Calculated properties

cubic TlRhNbLi (space group F-43m)
functional: PET-OMat-S+D3(BJ) (machine-learned potential)
unit cell volume: 252.9 Å³
number of formula units Z: 4

KNaCs2Se2 (space group P4mm)
functional: r²SCAN+D3(BJ)
unit cell volume: 234.5 Å³
number of formula units Z: 1